HSE06 predicts that FeCo2Ni in I-4m2 (-1.6% biaxial strain in the (001) plane) has a net magnetization of 1.83 Bohr magnetons per atom.

r2SCAN+rVV10 shifted to the HSE06 gap predicts that rhombohedral Na4CdP2 in R-3m has a no(589 nm) of 2.55 and a n (E ∥ c, λ = 589 nm) of 3.46.

r2SCAN+rVV10 with HSE06 band edges predicts that Br on Se's site in CuHgSeBr in Pmma (in equilibrium with the phases into which the crystal would decompose) has a ΔEf(q = +1) with the Fermi energy at the VBM of 0.11 eV and a ΔEf(q = -1) with the Fermi energy at the VBM of 1.87 eV.

r2SCAN+U gives cubic BaSrNiWO6 in F-43m a net magnetization of 0.00 Bohr magnetons per atom.

LDA gives V(Sb)^{0} (site 1 of 2) in trigonal GaAl5As4Sb2 in P3m1 (48-atom cell) (remark: doubtful) a cell spin magnetic moment of 0.479 μ_B and a largest local magnetic moment (spin contribution) of 0.028 μ_B.

r²SCAN predicts that hexagonal Sr2LaAu6 in P6/mmm has a ρλ product along the least favorable axis of 28.5 ×10⁻¹⁶ Ω m².

SevenNet-l3i5 (machine-learned potential) gives Au9In3Bi2Sb in R3 a formation energy of -0.09 eV/atom.

r2SCAN and r2SCAN+rVV10 gives K2Pb3(CO3)3F2 in P63/mmc an ε_inf of 3.38, a phonon contribution to the static permittivity of 21.5, a refractive index of 1.84, a birefringence Δn of 0.225, a sub-gap reflectivity R of 0.087 and an electronic contribution to the polarizability of 29.2 Å³ per formula unit.